Calculated properties

crystal & space group & method & remark & result \\
\hline
Na2Ni2F7 & Imma & r2SCAN & another spin order may be lower & M$_{tot}$ 1.00 μB per formula unit \\
tetragonal Cr$_3$Ni$_{12}$Al & P4/mmm, No. 123 & r2SCAN & - & total spin moment 5.74 μB/formula unit \\
tetragonal Mg$_4$HgS$_5$ & I4/m, No. 87 & r2SCAN+rVV10 & - & magnetic moment per formula unit 0.00 μB \\
tetragonal MgRh$_2$CoC & P4/mmm, No. 123 & rev-vdW-DF2 & other calculations of this phase find no net moment & magnetic moment 0.93 μB/formula unit \\
HfBe2C2 & P-3m1 & HSE06 & - & total magnetic moment 0.00 μB per formula unit \\
orthorhombic VOBr$_2$ (vanadium oxydibromide) & Immm, No. 71 & LDA & other calculations of this phase find no net moment & M$_{tot}$ per f.u. 1.00 Bohr magnetons \\
Sr2NiCoO6 & P-3m1 & r2SCAN+U & - & magnetic moment 0.00 μB/formula unit \\
HoFe3B2 & P6/mmm & LDA+U & doubtful: the cell isn't fully relaxed; other calculations of this phase find no net moment & total magnetic moment 5.60 μB per formula unit \\
CsSnIO6 & P312 & r2SCAN & - & magnetic moment 0.00 μB per formula unit \\
WTi3N4 & Pmm2 & PBEsol & another spin order may be lower & magnetic moment 1.39 μB/formula unit \\
Li2MnGe2 & Imma & PBE & - & total spin moment 0.00 μB per formula unit \\
V2CrAl & P4/mmm & r2SCAN & - & total spin moment 0.00 μB per formula unit \\
trigonal TiVS$_2$Se$_2$ & P$\bar{3}$m1, No. 164 & rVV10 & another spin order may be lower & net magnetic moment 0.80 μB per formula unit \\
monoclinic Ag$_2$Cu$_2$F$_7$ & C2/m, No. 12 & r2SCAN+U & - & total spin moment 2.00 μB/formula unit \\
triclinic Hg$_7$PtIn$_{32}$Se$_{24}$ & P1, No. 1 & r2SCAN+rVV10 & - & net magnetic moment 0.00 μB per formula unit \\
ZnMoF6 & R-3 & BEEF-vdW & - & magnetic moment per formula unit 2.0 μB \\